Calculated properties

Ca2LaYTe4 [P2/m]
functional: r²SCAN+rVV10
CIELAB lightness: 44
CIELAB a* (+ red, − green): 3
yellowness (b*): -14
C*: 15

NbNi12Ge3 [P4/mmm]
functional: r2SCAN
CIELAB lightness: 83
CIELAB a* (+ red, − green): 3
yellowness (b*): 4
C*: 5

MgHf<sub>2</sub>Zr<sub>3</sub> [P4/mmm]
functional: r2SCAN
CIELAB lightness: 81
CIELAB a* (+ red, − green): 1
yellowness (b*): 3
C*: 3

V6Mo5As [Immm]
functional: r2SCAN
CIELAB lightness: 81
CIELAB a* (+ red, − green): 2
yellowness (b*): 0.00
C*: 2